Simulation summary

Al4AuSc5 [P4/mmm, No. 123] | r2SCAN meta-GGA | unscreened intraband plasma energy 3.06 eV | smallest principal value of unscreened ħω_p 1.74 eV | position of the lowest plasmon resonance 14.02 eV | plasmonic figure of merit −ε′/ε″ at 633 nm 0.10 | percentage of solar radiation absorbed by an opaque slab 43 % | fraction of daylight transmitted by a 10-nm-thick film 22 %
NiRhIr [I4mm] | r2SCAN meta-GGA | hyperbolic window width 0.00 eV | avg. Im ε_inter for λ from 800 to 2500 nm 84
O7RuSr3Ti [I4mm, No. 107] | r²SCAN+U (remark: the magnetic order is undecided) | maximum local magnetic moment 1.10 μB | volume magnetization μ0M 0.15 T | abs((N_↑ − N_↓)/(N_↑ + N_↓)) at EF 98 % | energetic preference for ferromagnetism over the lowest-lying alternative ordering 0.0 meV per magnetic atom
Cl6Cs2LiSc [R-3m, No. 166], Zr_Sc, 3b position, fractional coordinates 0, 0, 0.5 | HSE06 hybrid DFT (remark: further charges may be stable) | (1+/0) donor level above the valence band 3.98 eV | (1+/0) donor level below the conduction band 1.43 eV
Ag2HP3O9 [P-1] | r²SCAN + spin-orbit coupling | r2SCAN Eg w/ SOC 2.56 eV
La2Mg [I4/mmm, No. 139] | r2SCAN meta-GGA | absolute value of the nuclear quadrupole coupling constant of magnesium 1.16 MHz | highest-frequency Mg NQR line 0.348 MHz
In4IrSr [Pmma, No. 51], (100) slab, terminated by half a layer of In over In and SrIrIn | r2SCAN meta-GGA | work function φ 4.05 eV
Mn6V5W [Cmmm, No. 65] | r2SCAN meta-GGA | product of resistivity and electron mean free path along the least favourable axis 11.9 ×10⁻¹⁶ Ω m² | degree of spin polarization of the current 37 %
Al2Hf3Zn [P4/mmm, No. 123] | r2SCAN meta-GGA | colour parameter L* 75 | CIELAB a* 2 | CIELAB b* 1 | CIE 1976 a,b chroma 3
Ti2Ir9Zn [P4/mmm] | r2SCAN meta-GGA | rigidity modulus 141 GPa | modulus of elasticity 368 GPa | Poisson's ratio 0.30 | calculated density 18.4 g/cm3 | bulk modulus −V(∂P/∂V) 307 GPa | AU 0.95
Na2NiCoF8 [Cmmm] | HSE06 hybrid DFT | max abs(m) in Co atomic spheres 3.15 μB | max abs(m) in Ni atomic spheres 0.88 μB | max abs(m) in F atomic spheres 0.16 μB
AlScSe5Zr [Pm, No. 6] | r²SCAN+rVV10 | mean atomic volume 25.3 Å^3/atom